Computed values

Zr₅Pb₃Sb (P6₃/mcm), (11-22) face, terminated by Pb over 2 Zr; r²SCAN; specific surface energy 1.1 J m-2